Q: What does DFT (r2SCAN) give for KNaTiO3 (C2/c, No. 15) (600 K)?
A: The upper cut-off frequency enclosing 50% of the integrated spectral thermal conductivity κ(ω) is 79 cm⁻¹ and the upper cut-off frequency enclosing 90% of the integrated spectral thermal conductivity κ(ω) is 503 cm⁻¹.

Task: estimate the DFT (r2SCAN) result for LuCu2O4 (C2/c) (at 300 K).
Answer: upper cut-off frequency enclosing 50% of the integrated spectral thermal conductivity κ(ω) 60 cm⁻¹ and upper cut-off frequency enclosing 90% of the integrated spectral thermal conductivity κ(ω) 149 cm⁻¹

Task: estimate the DFT (r2SCAN) result for Ca3Ti2O7 (Cmc21) (at 300 K).
Answer: upper cut-off frequency enclosing 50% of the integrated spectral thermal conductivity κ(ω) 85 cm⁻¹ and upper cut-off frequency enclosing 90% of the integrated spectral thermal conductivity κ(ω) 311 cm⁻¹

Task: estimate the DFT (r2SCAN) result for Gd2GeO5 (P2_1/c, No. 14) (600 K).
Answer: upper cut-off frequency enclosing 50% of the integrated spectral thermal conductivity κ(ω) 53 cm⁻¹ and upper cut-off frequency enclosing 90% of the integrated spectral thermal conductivity κ(ω) 297 cm⁻¹

Q: What does r²SCAN+U give for Cr2O(PO4) (C2/c, No. 15) (600 K)?
A: The upper cut-off frequency enclosing 50% of the integrated spectral thermal conductivity κ(ω) is 107 cm⁻¹ and the upper cut-off frequency enclosing 90% of the integrated spectral thermal conductivity κ(ω) is 322 cm⁻¹.

Q: What does r²SCAN+rVV10 give for SrCaSe2 (R-3m, No. 166) (600 K)?
A: The upper cut-off frequency enclosing 50% of the integrated spectral thermal conductivity κ(ω) is 75 cm⁻¹ and the upper cut-off frequency enclosing 90% of the integrated spectral thermal conductivity κ(ω) is 129 cm⁻¹.

Q: What does r²SCAN+rVV10 give for Cs3Fe2S4 (Pnma, No. 62) (300 K)?
A: The upper cut-off frequency enclosing 50% of the integrated spectral thermal conductivity κ(ω) is 40 cm⁻¹ and the upper cut-off frequency enclosing 90% of the integrated spectral thermal conductivity κ(ω) is 167 cm⁻¹.

Q: What does DFT (r2SCAN) give for CoInCr4Se8 (F-43m, No. 216) (300 K)?
A: The upper cut-off frequency enclosing 50% of the integrated spectral thermal conductivity κ(ω) is 41 cm⁻¹ and the upper cut-off frequency enclosing 90% of the integrated spectral thermal conductivity κ(ω) is 127 cm⁻¹.

Q: What does DFT (r2SCAN) give for Ag2B2SeS3 (C2) (at 600 K)?
A: The upper cut-off frequency enclosing 50% of the integrated spectral thermal conductivity κ(ω) is 57 cm⁻¹ and the upper cut-off frequency enclosing 90% of the integrated spectral thermal conductivity κ(ω) is 369 cm⁻¹.

Q: What does r²SCAN+U give for GaCrWO6 (P4_2nm, No. 102) (300 K)?
A: The upper cut-off frequency enclosing 50% of the integrated spectral thermal conductivity κ(ω) is 65 cm⁻¹ and the upper cut-off frequency enclosing 90% of the integrated spectral thermal conductivity κ(ω) is 190 cm⁻¹.

Q: What does DFT (r2SCAN) give for C14 Laves phase TaCo2 (300 K)?
A: The upper cut-off frequency enclosing 50% of the integrated spectral thermal conductivity κ(ω) is 65 cm⁻¹ and the upper cut-off frequency enclosing 90% of the integrated spectral thermal conductivity κ(ω) is 218 cm⁻¹.

Task: estimate the DFT (r2SCAN) result for CaCl2-type platinum dioxide (300 K).
Answer: upper cut-off frequency enclosing 50% of the integrated spectral thermal conductivity κ(ω) 128 cm⁻¹ and upper cut-off frequency enclosing 90% of the integrated spectral thermal conductivity κ(ω) 202 cm⁻¹

Q: What does DFT (r2SCAN) give for KSn4(PO4)3 (R3c, No. 161) (300 K)?
A: The upper cut-off frequency enclosing 50% of the integrated spectral thermal conductivity κ(ω) is 27 cm⁻¹.

Q: What does DFT (r2SCAN) give for LiGaSi (F-43m, No. 216) (600 K)?
A: The upper cut-off frequency enclosing 50% of the integrated spectral thermal conductivity κ(ω) is 71 cm⁻¹ and the upper cut-off frequency enclosing 90% of the integrated spectral thermal conductivity κ(ω) is 140 cm⁻¹.

Q: What does DFT (r2SCAN) give for stannite copper zinc silicon sulfide (I-42m, No. 121) (600 K)?
A: The upper cut-off frequency enclosing 50% of the integrated spectral thermal conductivity κ(ω) is 39 cm⁻¹ and the upper cut-off frequency enclosing 90% of the integrated spectral thermal conductivity κ(ω) is 70 cm⁻¹.

Task: estimate the r²SCAN+rVV10 result for LaAlTe2 (Pm) (at 600 K).
Answer: upper cut-off frequency enclosing 50% of the integrated spectral thermal conductivity κ(ω) 53 cm⁻¹ and upper cut-off frequency enclosing 90% of the integrated spectral thermal conductivity κ(ω) 108 cm⁻¹